Calculated properties

When orthorhombic Ca5Mg2Ni2 (Cmce) is calculated with r2SCAN, the energy above hull is 106 meV/atom, the cohesive energy is 2.57 eV/atom, the states at Fermi level is 0.56 per eV per atom, the unenhanced Sommerfeld coefficient is 11.88 mJ/(mol K²) and the density is 2.39 g/cm³.
When rhombohedral AlB (R-3m) is calculated with r2SCAN, the entropy at 298.15 K is 32.20 J/(mol K).
We ran r2SCAN on tetragonal RhPt4Cu3 (I4/mmm) and found that its energy above hull is 20 meV/atom, its cohesive energy is 5.11 eV/atom, its states at Fermi level is 0.58 per eV per atom, its unenhanced Sommerfeld coefficient is 10.88 mJ/(mol K²), its density is 16.21 g/cm³ and its formation energy with spin-orbit coupling is -0.124 eV/atom.
When monoclinic Ba2BiSbO6 (C2/m) is calculated with r2SCAN, the isochoric heat capacity (50 K) is 63 J/(mol K), the isochoric heat capacity (100 K) is 122 J/(mol K), the isochoric heat capacity (200 K) is 184 J/(mol K), the isochoric heat capacity (298 K) is 212 J/(mol K), the isochoric heat capacity (600 K) is 238 J/(mol K) and the isochoric heat capacity (1000 K) is 245 J/(mol K).
We ran r2SCAN on ZrNi4Pd (F-43m) and found that its energy above hull is 0.0 meV/atom, its cohesive energy is 5.16 eV/atom, its states at Fermi level is 0.79 per eV per atom, its unenhanced Sommerfeld coefficient is 11.10 mJ/(mol K²) and its density is 9.40 g/cm³.
We ran r2SCAN on orthorhombic CaRhAg (Imma) and found that its energy above hull is 52 meV/atom, its cohesive energy is 3.78 eV/atom, its states at Fermi level is 0.73 per eV per atom, its unenhanced Sommerfeld coefficient is 5.16 mJ/(mol K²) and its density is 7.18 g/cm³.
We ran r2SCAN on monoclinic ZrSi2O6 (C2/c) and found that its isochoric heat capacity (50 K) is 17.1 J/(mol K), its isochoric heat capacity (100 K) is 51.3 J/(mol K), its isochoric heat capacity (200 K) is 108.0 J/(mol K), its isochoric heat capacity (298 K) is 144.0 J/(mol K), its isochoric heat capacity (600 K) is 193.5 J/(mol K) and its isochoric heat capacity (1000 K) is 212.4 J/(mol K).
We ran r2SCAN on tetragonal Mg2NiAg (P4/mmm) and found that its energy above hull is 86 meV/atom, its cohesive energy is 2.83 eV/atom, its states at Fermi level is 0.43 per eV per atom, its unenhanced Sommerfeld coefficient is 4.04 mJ/(mol K²) and its density is 5.61 g/cm³.
When monoclinic La4BiSbSe2 (P2/m) is calculated with r2SCAN+rVV10, the energy above hull is 14 meV/atom, the cohesive energy is 5.29 eV/atom, the states at Fermi level is 0.45 per eV per atom, the unenhanced Sommerfeld coefficient is 8.56 mJ/(mol K²), the density is 6.83 g/cm³ and the formation energy with spin-orbit coupling is -1.831 eV/atom.
We ran PET-OMAD-S (machine-learned potential) on orthorhombic CuGaSTe (I212121) and found that its lowest optical phonon at the zone centre (negative if imaginary) is 52.06 cm⁻¹, its mean linear thermal expansion coefficient at 300 K is 7.929 10⁻⁶/K, its mean Grüneisen parameter at 300 K is 0.885, its heat capacity at constant pressure at 300 K is 94.12 J/(mol K) and its entropy at 298.15 K is 144.12 J/(mol K).
We ran r2SCAN on orthorhombic ScMgZnAl (Pmmm) and found that its energy above hull is 71 meV/atom, its cohesive energy is 3.00 eV/atom, its states at Fermi level is 0.34 per eV per atom, its unenhanced Sommerfeld coefficient is 3.16 mJ/(mol K²) and its density is 3.65 g/cm³.
We ran r2SCAN on rhombohedral Fe5Co2 (R-3m) and found that its energy above hull is 0.0 meV/atom, its cohesive energy is 4.83 eV/atom, its states at Fermi level is 0.29 per eV per atom, its unenhanced Sommerfeld coefficient is 4.76 mJ/(mol K²) and its density is 8.19 g/cm³.
We ran r2SCAN, harmonic on CaPrNiAlO6 (R3) (element: Ni) and found that its ratio of the lowest phonon gap's upper edge to its lower (1 if there is no gap) by r2SCAN is 1, its zero-point energy by r2SCAN is 67.9 meV per atom, its vibrational entropy at 298 K by r2SCAN is 179 J/(mol K), its mean frequency of Ni's vibrations by r2SCAN is 365 cm⁻¹, its mean force constant of Ni by r2SCAN is 533 N/m and its root-mean-square displacement of Ni along one axis at 0 K by r2SCAN is 0.0313 Å.
We ran r2SCAN on monoclinic SrSc4Si5O17 (P21/m) and found that its isochoric heat capacity (50 K) is 49 J/(mol K), its isochoric heat capacity (100 K) is 159 J/(mol K), its isochoric heat capacity (200 K) is 340 J/(mol K), its isochoric heat capacity (298 K) is 448 J/(mol K), its isochoric heat capacity (600 K) is 591 J/(mol K) and its isochoric heat capacity (1000 K) is 640 J/(mol K).
When tetragonal NiCu3 (I4/mmm) is calculated with r2SCAN, the energy above hull is 24 meV/atom, the cohesive energy is 4.06 eV/atom, the states at Fermi level is 0.34 per eV per atom, the unenhanced Sommerfeld coefficient is 3.24 mJ/(mol K²) and the density is 9.31 g/cm³.
When tetragonal Ca3ZnON2 (P4/mmm) is calculated with r2SCAN, the isochoric heat capacity (50 K) is 19.6 J/(mol K), the isochoric heat capacity (100 K) is 66.5 J/(mol K), the isochoric heat capacity (200 K) is 122.5 J/(mol K), the isochoric heat capacity (298 K) is 145.6 J/(mol K), the isochoric heat capacity (600 K) is 165.9 J/(mol K) and the isochoric heat capacity (1000 K) is 171.5 J/(mol K).